tetragonal potassium dihydrogen phosphate | r²SCAN | avg. Bader vol. (K) 20.1 Å3 | avg. Bader vol. (H) 1.1 Å3 | avg. Bader vol. (P) 2.8 Å3 | avg. Bader vol. (O) 17.3 Å3
monoclinic Sn₂Pb₂S₂TeSe [#6], uniaxial strain ε = +2.4% along [100] | GW (G₀W₀@PBEsol) | calculated Eg^dir 1.331 eV
orthorhombic cobalt metasilicate [#61] | r²SCAN+U | conduction-band effective mass 38.00 m_0
α-Hg₃S₂Cl₂ (100) surface [#199], terminated by a half-occupied layer of Cl over a half-occupied layer of Hg, a half-occupied layer of Cl and Hg | r²SCAN+rVV10 | outward relaxation of surface Cl atoms relative to the slab center 0.38 Å
tetragonal TiNb₂Zn [#99] | r²SCAN | electric field gradient (EFG) Vzz at titanium nuclei 0.93 ×10²¹ V/m² | asymmetry parameter of the electric field gradient at Ti 0.00 | absolute value of eQV_zz/h at the titanium nucleus 5.57 MHz | highest zero-field quadrupole resonance frequency of the Ti nuclei 1.19 MHz | electric field gradient (EFG) Vzz at zinc nuclei -3.41 ×10²¹ V/m² | asymmetry parameter of the electric field gradient at Zn 0.00
rhombohedral KHf₃TiN₅ [#160] | r²SCAN | elastic shear modulus 111 GPa | modulus of elasticity 276 GPa
monoclinic CaY₂S₃O [#8] | r²SCAN | orientationally averaged effective hole mass (harmonic average) 1.043 m_0
tetragonal CuHg₂GaS₄ [#82] | r²SCAN | electric field gradient (EFG) Vzz at copper nuclei -0.76 ×10²¹ V/m² | asymmetry parameter of the electric field gradient at Cu 0.00 | absolute value of eQV_zz/h at the copper nucleus 4.02 MHz | highest zero-field quadrupole resonance frequency of the Cu nuclei 2.01 MHz | electric field gradient (EFG) Vzz at gallium nuclei -0.70 ×10²¹ V/m² | asymmetry parameter of the electric field gradient at Ga 0.00
YZr2Fe9 [R-3m] | r²SCAN | calculated bandgap 0.00 eV
melt-quenched amorphous Nb₀.₄₃Ta₀.₃Ti₀.₂₇O₂.₃₆₅ | r²SCAN+rVV10 (remark: a learned potential made the glass) | harmonic specific heat at 500 K 0.508 J g⁻¹ K⁻¹ | harmonic specific heat at 600 K 0.527 J g⁻¹ K⁻¹
orthorhombic BaLaAgSe₂S [#63], Ag vacancy, at the chemical potential limit most favorable to the defect | r²SCAN+rVV10 with HSE06 band edges (remark: further charges may be stable) | E_form (EF at midgap) 0.27 eV
tetragonal cerium disilicide [#141] | r²SCAN | cerium 5d density of states at the Fermi energy per eV per cerium atom 0.47 | cerium 4f density of states at the Fermi energy per eV per cerium atom 0.97 | silicon 3p density of states at the Fermi energy per eV per silicon atom 0.21
CaCuN [P42/mmc], at 300 K | r²SCAN | lattice thermal conductivity along the a axis within a single 100 nm grain 12 W m-1 K-1 | b-axis κph within one 100 nm crystallite 12 W m-1 K-1 | lattice thermal conductivity along the c axis within a single 100 nm grain 4.2 W m-1 K-1
orthorhombic hafnium oxide [#29], Hf-site Al neighboring Hf-site La | HSE06 | complex binding energy (positive means attraction) for EF at midgap 0.20 eV | complex binding energy (positive means attraction) for EF at the CBM 0.20 eV
Fr3RbAu4 [Pmmm] | r²SCAN | conduction-band effective mass 0.24 m_0
monoclinic Mg₂CrNb₂O₈ [#15] | r²SCAN+U | calculated bandgap 0.75 eV
tetragonal Ti₂Ir₃In [#123] | r²SCAN | mean interband ε″ (800–2500 nm) 32
tetragonal La₃CeCu₂O₈ [#99] | HSE06 | calculated bandgap 0.00 eV
Li2GeSe3 [Imm2] | HSE12s+SOC | conduction-band effective mass 0.34 m_0
cubic NaBaIrH₆ [#216], mobile holes (h⁺) | r²SCAN + SOC (remark: The holes are so heavy that they may hop rather than move in bands, which the calculation assumes) | maximum power factor divided by relaxation time at room temperature 2.9 ×10¹⁰ W/(m K² s) | maximum power factor divided by relaxation time at 600 K 1.7 ×10¹⁰ W/(m K² s) | maximum power factor divided by relaxation time at 900 K 1.2 ×10¹⁰ W/(m K² s)
tetragonal Pt₅SnP [#123] | r²SCAN | atomic volume 15.9 Å^3/atom
rhombohedral Nb₂V₃Si [#166] | r²SCAN | reflectivity at 450 nm 55 % | reflectivity at 550 nm 63 % | reflectivity at 633 nm 61 % | reflectivity at 650 nm 61 %
triclinic In₂SnSi₃O₁₁ [#1] | MACE-MPA-0+D3(BJ) (machine-learned potential) | min. optical phonon freq. at Γ (imag. as negative) 88.59 cm-1
trigonal KPbScCl₆ [#163] | r²SCAN+rVV10 | number of 3p electrons per chlorine atom in filled states 5.5 | DOS-weighted average of E − E_VBM over occupied Cl 3p states -1.65 eV
Fm-3m Ag(111) on Pnma Ca2SiO4(010), fit 2 | r²SCAN+rVV10 (remark: this method failed a lab check: work of separation) | work of separation W_sep 0.651 J m-2
monoclinic K₂PuS₃ [#12] | HSE06 | calculated bandgap 1.62 eV
tetragonal pentaniobium trisilicide [#140] | r²SCAN | niobium 4d density of states at the Fermi energy per eV per niobium atom 0.61 | silicon 3p density of states at the Fermi energy per eV per silicon atom 0.12
Cu3SbSe4 [I-42m] | PBEsol + SOC | high-energy cut-off of the phonon spectrum 27 meV
CaCrF5 [P21/c] | r²SCAN+U and HSE06 | centre of the most intense infrared absorption band 562 cm-1 | band strength A of the most intense IR absorption 413 km/mol | total IR intensity 2338 km/mol | maximum polar-mode LO frequency ωLO 694 cm-1
Ti4Mn3Ru [Pmmm] | MACE-MPA-0 (machine-learned potential) (remark: without LO-TO splitting) | highest optical phonon frequency at Γ 272 cm-1
TaS₂ (0001) (P6₃/mmc) on top of SrGeTeO₆ (0001) (P312) | r²SCAN+rVV10 with HSE06 band edges (remark: this method failed a lab check: a barrier's change between two metals on one substrate) | electron Schottky barrier 4.15 eV | hole Schottky barrier 1.09 eV
trigonal Sn₄TiS₄Se₆ [#156] | SevenNet-l3i5+D3(BJ) (machine-learned potential) | atomic volume 23.6 Å^3/atom